At the rVV10 level, AlGaS₂F₂ in Pm shows a unit cell volume of 116.7 Å³ and a number of formula units Z of 1.
At the r²SCAN level, AlTi3N2 in P63/mmc shows a volume of the conventional unit cell of 142.2 Å³ and a number of atoms in the cell of 12.